r²SCAN run on Y2MgAu3Al4 (space group P-4m2) finished: nearest-neighbour Au–Al distance = 2.46 Å, nearest-neighbour Mg–Al distance = 2.67 Å, nearest-neighbour Y–Al distance = 3.22 Å
r²SCAN run on LiCeF5 (space group I41/a) finished: nearest-neighbour Li–F distance = 1.89 Å, nearest-neighbour Ce–F distance = 2.18 Å